{"formula": "Li₆Nb₄Mn₅H₃₀", "sg": "Imm2", "xc": "PBEsol+DMFT at 600 K with a fixed double counting", "percentage of magnetic-ion-derived states at the poorer edge of the DMFT gap E_g, reported as 0 if E_g is zero or set by a wide band [%]": 0.00}